Simulation summary

cubic Laves phase CePt$_2$ was studied in r²SCAN, where its average partial charge on cerium by Bader partitioning equals 1.50 e and its average partial charge on platinum by Bader partitioning equals -0.75 e. Within r²SCAN, tetragonal W$_2$Ru$_5$GaB$_2$ (space group P4/mbm, #127) is found to have a volume-normalized absorption cross section of a small nanosphere in water (400–700 nm) of 8.6 μm²/μm³ and a volume-normalized absorption cross section of a small nanosphere in water (700–1350 nm) of 2.6 μm²/μm³. trigonal Mn$_2$RuC$_6$P$_6$ (space group P$\bar{3}$1m, #162) was studied in GGA-PBEsol, where its average DOS within approximately ±0.4 eV of the Fermi level equals 0.445 states/eV per atom and its maximum local spin moment equals 3.278 Bohr magnetons. Within GGA-PBEsol, orthorhombic Ta$_3$Ru$_4$Cu (space group Pmmm, #47) is found to have a formation energy of -0.28 eV atom⁻¹. Within r2SCAN+U, monoclinic PbCrF$_5$ (space group C2/c, #15) is found to have a per-atom electron population of the occupied Pb(6s) states of 1.9, a barycentre of the filled part of the Pb 6s band referenced to the valence band edge E$_v$ of -5.00 eV, a per-atom electron population of the occupied Pb(6p) states of 0.6, a barycentre of the filled part of the Pb 6p band referenced to the valence band edge E$_v$ of -4.36 eV, a per-atom electron population of the occupied Cr(3d) states of 3.8 and a barycentre of the filled part of the Cr 3d band referenced to the valence band edge E$_v$ of -2.19 eV. Nb on top of β-Ga$_2$O$_3$(100) was studied in r²SCAN, where its specific interfacial energy equals -2.21 J/m^2. orthorhombic LuVO$_3$ (space group Pnma, #62) was studied in r2SCAN+DMFT at 600 K, where its relative DMFT spectral weight of the magnetic ions at the poorer gap edge (taken as 0 for no gap or a gap set by a wide band) equals 84 %. orthorhombic RbCu$_2$TaTe$_4$ (space group Ama2, #40) was studied in HSE, where its theoretical bandgap equals 1.78 eV.